First-principles data

With r²SCAN+rVV10 with HSE06 band edges, we obtain for the PtSe2 (0001) (P-3m1)/GaN (111)A (F-43m) contact (remark: this method failed a lab check: a barrier's change between two metals on one substrate) an electron barrier of 0.265 eV and a hole barrier of 2.74 eV.